Calculated properties

[r²SCAN+rVV10] cubic radium magnesium chloride (Ra2MgCl6) (space group Fm-3m, cubic): E_form = -2.72 eV per atom
[optB86b-vdW] tetragonal hafnium zirconium titanium nitride (Hf2ZrTiN4) (space group I4/mmm, tetragonal): DOS near E_F (about ±0.2 eV) = 0.362 states/eV per atom
[phonons alone in r²SCAN, at 300 K] hexagonal Ba-Pd-Tl compound BaPd3Tl2 (space group P6mm, hexagonal): electronic mean free path ℓ at T = 300 K calculated with r²SCAN = 15.2 nm
[DFT (r2SCAN)] rhombohedral ruthenium osmium silicide (Ru3OsSi4) (space group R3, rhombohedral): volume = 13.1 Å³ per atom
[r²SCAN with independent particles and HSE06's gap, at long wavelengths] trigonal bismuth magnesium gallium sulfide (BiMg2GaS5) (space group P3m1, trigonal), gap: HSE06, wavelength: 500, thickness: 500: static refractive index in the independent-particle approximation = 2.60, independent-particle birefringence Δn in the long-wavelength limit = 0.020
[DFT (r2SCAN)] Ge4P3H7 (space group P1): calculated band gap = 0.96 eV
[DFT (r2SCAN)] orthorhombic lanthanum ruthenium carbide (LaRuC2) (space group Cmcm, orthorhombic): calculated density = 7.64 g/cm3, ΔE vs. competing phases = 26 meV atom⁻¹, cohesive energy = 6.63 eV per atom, total density of states (TDOS) at E_F = 0.51 per eV per atom
[r²SCAN+rVV10] BeZnPoTe (space group Pmn21): calculated density = 6.45 g/cm3, ΔE vs. competing phases = 37 meV atom⁻¹, cohesive energy = 2.96 eV per atom